{"compound": "cubic GaSb(110)/tetragonal Ca₂ZnN₂(001)", "method": "r²SCAN+rVV10 with HSE06 band edges", "hole barrier from GaSb into Ca₂ZnN₂ [eV]": 0.116, "electron barrier from Ca₂ZnN₂ into GaSb [eV]": -0.868}
{"compound": "tetragonal ZnSiAs₂(100)/tetragonal InGaP₂(001) [zincblende (100)], fit 4", "method": "r²SCAN+rVV10", "remark": "not checked against measurements", "hole barrier from ZnSiAs₂ into InGaP₂ [eV]": 0.24, "electron barrier from InGaP₂ into ZnSiAs₂ [eV]": 0.18}
{"compound": "cubic CdS(110)/cubic Ge(110)", "method": "r²SCAN+rVV10 with dielectric-dependent hybrid r²SCAN band edges", "hole barrier from CdS into Ge [eV]": -2.16, "observed": "the interface of Ge with CdS: valence band offset 1.72 eV (in size, average of several experiments, no intralayer)"}
{"compound": "cubic PbSe(110)/cubic InP(110)", "method": "r²SCAN+rVV10 with HSE06 band edges", "hole barrier from PbSe into InP [eV]": 0.390}
{"compound": "P42/mnm TiO2(110) on F-43m YPtSb(110)", "method": "r²SCAN+rVV10 with HSE06 band edges", "hole barrier from TiO₂ into YPtSb [eV]": -3.09, "electron barrier from YPtSb into TiO₂ [eV]": -0.36}
{"compound": "cubic BaO(100)/rhombohedral Th₃N₄(0001)", "method": "r²SCAN+rVV10 with HSE06 band edges", "hole barrier from BaO into Th₃N₄ [eV]": -1.40, "electron barrier from Th₃N₄ into BaO [eV]": -0.41}
{"compound": "orthorhombic NdRhO₃(100)/hexagonal BeO(10-10)", "method": "r²SCAN+rVV10 with HSE06 band edges", "remark": "4f levels left out", "hole barrier from NdRhO₃ into BeO [eV]": 1.61, "electron barrier from BeO into NdRhO₃ [eV]": -5.72}
{"compound": "orthorhombic PdS₂(001)/tetragonal WO₃(001)", "method": "r²SCAN+rVV10 with HSE06 band edges", "hole barrier from PdS₂ into WO₃ [eV]": 2.02, "electron barrier from WO₃ into PdS₂ [eV]": 1.27}
{"compound": "rhombohedral NdAlO₃(0001)/trigonal SrSb₂O₆(11-20)", "method": "r²SCAN+rVV10 with HSE06 band edges", "remark": "4f levels left out", "hole barrier from NdAlO₃ into SrSb₂O₆ [eV]": 0.86, "electron barrier from SrSb₂O₆ into NdAlO₃ [eV]": 1.68}
{"compound": "cubic KMgF₃(100)/cubic CsF(100)", "method": "r²SCAN+rVV10 with HSE06 band edges", "hole barrier from KMgF₃ into CsF [eV]": -0.633, "electron barrier from CsF into KMgF₃ [eV]": 1.82}
{"compound": "I41/a SrMoO4(001) on P-4m2 Si3Ge(110) [diamond structure (100)]", "method": "r²SCAN+rVV10 with HSE06 band edges", "hole barrier from SrMoO₄ into Si₃Ge [eV]": -4.46, "electron barrier from Si₃Ge into SrMoO₄ [eV]": -0.10}
{"compound": "cubic AlAs(110)/cubic TiNiSn(110)", "method": "r²SCAN+rVV10 with HSE06 band edges", "hole barrier from AlAs into TiNiSn [eV]": -0.95, "electron barrier from TiNiSn into AlAs [eV]": 0.43}
{"compound": "F-43m CuBr(110) on F-43m AlAs(110)", "method": "DFT-HSE06", "remark": "not checked against measurements", "hole barrier from CuBr into AlAs [eV]": -0.31, "electron barrier from AlAs into CuBr [eV]": -0.11}
{"compound": "TiO₂(101) (P4₂/mnm)/orthorhombic AlTaO₄(001), fit 3", "method": "r²SCAN+rVV10 with HSE06 band edges", "hole barrier from TiO₂ into AlTaO₄ [eV]": 0.724, "electron barrier from AlTaO₄ into TiO₂ [eV]": -0.885}
{"compound": "C2/c ZnSiO3(110) on I41/a SrZnF4(101)", "method": "r²SCAN+rVV10 with HSE06 band edges", "hole barrier from ZnSiO₃ into SrZnF₄ [eV]": 2.16, "electron barrier from SrZnF₄ into ZnSiO₃ [eV]": 0.05}
{"compound": "monoclinic ZrSe₃(001)/orthorhombic BiVO₄(010)", "method": "r²SCAN+rVV10 with HSE06 band edges", "hole barrier from ZrSe₃ into BiVO₄ [eV]": 2.23}